Calculated properties

Crystal & Space group & Case & Method & Remark & Result & experiment \\
\hline
GaZnTiHf & No. 119 & - & MS-B86bl & - & electronic density of states near the Fermi level (within about 0.2 eV) 0.758 states/eV per atom; Fermi velocity averaged over the Fermi surface 3.481 10⁵ m/s & - \\
W₃La₂O₁₂ & No. 15 & - & hybrid DFT (HSE06) & - & computed direct gap Eg^dir 5.47 eV; mass density 6.50 g/cm³; signed distance to the hull of all other phases (positive above) -19 meV per atom & density 6570 kg/m³ \\
CuRb₂ClF₃ & No. 41 & - & r2SCAN+U & - & principal component of the electric field gradient at the copper site -16.6 ×10²¹ V/m²; electric field gradient asymmetry η at the copper nucleus 0.28; size of the Cu NMR quadrupolar coupling CQ 88.1 MHz; highest ν_NQR(Cu) 44.6 MHz; principal component of the electric field gradient at the chlorine site 9.68 ×10²¹ V/m²; electric field gradient asymmetry η at the chlorine nucleus 0.15 & - \\
LuZn3 & Pnma & - & DFT (r2SCAN) & - & dNN(Zn–Zn) 2.53 Å; dNN(Lu–Zn) 2.91 Å & - \\
Ta3MnGa2C2 & P3m1 & - & DFT (r2SCAN) & - & average interband dielectric loss factor ε″ over the 800–2500 nm band 32 & - \\
PtSmF₇ & No. 14 & - & DFT (r2SCAN) & - & dNN(Pt–F) 1.94 Å; dNN(Sm–F) 2.22 Å & - \\
Zr₃MoSe₆Te₂ & No. 156 & at 4.5 GPa & PBEsol+DMFT & - & maximum long-time d-shell magnetic moment in the paramagnetic phase 0.296 μ_B; largest instantaneous d-shell magnetic moment 1.907 μ_B; quasiparticle mass enhancement 1.107 & - \\
P63/mmc SrIn2P2(0001) on P4/ncc Sr3SiO5(101) & - & - & r2SCAN+rVV10 with HSE06 band edges & - & hole barrier from the film into the substrate 2.89 eV; electron barrier from the substrate into the film -1.72 eV & - \\
K3SnF9 & C2/c & - & DFT (r2SCAN) & - & E above hull 0.0 meV per atom; cohesive energy of the solid 3.61 eV atom⁻¹; mass density 3.13 g/cm³; formation enthalpy with spin-orbit coupling -2.557 eV atom⁻¹ & - \\
WRb₂F₇ & No. 31 & - & r2SCAN+U & - & net spin moment 0.10 μ_B/atom & - \\
Sb₂BiPTe₂Se₄ & No. 8 & - & SCAN+rVV10 & doubtful & hole effective mass mh* harmonically averaged over directions 0.242 m0 & - \\
Zr2GaSi & P21/m & - & DFT (r2SCAN) & - & ε2^inter(0.5 eV) 23; ε2^inter(0.75 eV) 25; ε2^inter(1 eV) 22; ε2^inter(1.25 eV) 20; ε2^inter(1.5 eV) 20; ε2^inter(2 eV) 17 & - \\